With r²SCAN+rVV10, we obtain for CsAmSe2 (P63/mmc) a distance to the convex hull of 0.0 meV atom⁻¹, a cohesive energy of 3.97 eV per atom, a DOS(E_F) of 0.65 per eV per atom, a γ_bare of 6.12 mJ/(mol K²), a volumetric mass density of 6.61 g/cm3 and a DFT+SOC formation energy of -1.803 eV per atom.
Calculations on CaPdAuGe (P4/nmm) with DFT-r2SCAN yield a distance to the convex hull of 66 meV atom⁻¹, a cohesive energy of 4.05 eV per atom, a DOS(E_F) of 0.45 per eV per atom, a γ_bare of 4.24 mJ/(mol K²), a volumetric mass density of 8.59 g/cm3 and a DFT+SOC formation energy of -0.675 eV per atom.
Calculations on LaVFe11 (Imm2) with DFT-r2SCAN yield a distance to the convex hull of 83 meV atom⁻¹, a cohesive energy of 4.58 eV per atom, a DOS(E_F) of 0.50 per eV per atom, a γ_bare of 15.2 mJ/(mol K²) and a volumetric mass density of 7.45 g/cm3.
With DFT-r2SCAN, we obtain for Y7Mg2Co2 (Imm2) a distance to the convex hull of 81 meV atom⁻¹, a cohesive energy of 3.80 eV per atom, a DOS(E_F) of 0.74 per eV per atom, a γ_bare of 19.1 mJ/(mol K²) and a volumetric mass density of 4.34 g/cm3.
With DFT-r2SCAN, we obtain for Sr2AgGa2 (Amm2) a distance to the convex hull of 123 meV atom⁻¹, a cohesive energy of 2.78 eV per atom, a DOS(E_F) of 0.47 per eV per atom, a γ_bare of 5.50 mJ/(mol K²) and a volumetric mass density of 5.26 g/cm3.
Calculations on NiSbO2 (R-3m) with r²SCAN+U yield a distance to the convex hull of 285 meV atom⁻¹, a DOS(E_F) of 0.20 per eV per atom, a γ_bare of 1.88 mJ/(mol K²), a volumetric mass density of 6.80 g/cm3 and a DFT+SOC formation energy of -0.976 eV per atom.
With DFT-r2SCAN, we obtain for TbAu2Si2 (I4/mmm) (remark: 4f levels left out) a distance to the convex hull of 1 meV atom⁻¹, a DOS(E_F) of 0.23 per eV per atom, a γ_bare of 2.70 mJ/(mol K²), a volumetric mass density of 11.01 g/cm3 and a DFT+SOC formation energy of -0.611 eV per atom.
Calculations on ScPd2Ga (P63/mmc) with DFT-r2SCAN yield a distance to the convex hull of 18 meV atom⁻¹, a cohesive energy of 4.63 eV per atom, a DOS(E_F) of 0.64 per eV per atom, a γ_bare of 6.04 mJ/(mol K²) and a volumetric mass density of 8.02 g/cm3.
With DFT-r2SCAN, we obtain for Hf4ZrC4 (I4/m) a distance to the convex hull of 28 meV atom⁻¹, a cohesive energy of 7.83 eV per atom, a DOS(E_F) of 0.21 per eV per atom, a γ_bare of 4.50 mJ/(mol K²), a volumetric mass density of 11.21 g/cm3 and a DFT+SOC formation energy of -0.984 eV per atom.
Calculations on AuZn2 (Cmcm) with DFT-r2SCAN yield a distance to the convex hull of 4 meV atom⁻¹, a cohesive energy of 2.32 eV per atom, a DOS(E_F) of 0.24 per eV per atom, a γ_bare of 1.68 mJ/(mol K²), a volumetric mass density of 11.97 g/cm3 and a DFT+SOC formation energy of -0.205 eV per atom.
Calculations on La2Rh2Cu (Immm) with DFT-r2SCAN yield a distance to the convex hull of 52 meV atom⁻¹, a cohesive energy of 5.14 eV per atom, a DOS(E_F) of 0.60 per eV per atom, a γ_bare of 7.00 mJ/(mol K²) and a volumetric mass density of 8.56 g/cm3.
Calculations on Ba2AuHfTe5 (Cmc21) with r²SCAN+rVV10 yield a distance to the convex hull of 57 meV atom⁻¹, a cohesive energy of 4.28 eV per atom, a DOS(E_F) of 0.27 per eV per atom, a γ_bare of 5.76 mJ/(mol K²), a volumetric mass density of 7.07 g/cm3 and a DFT+SOC formation energy of -1.225 eV per atom.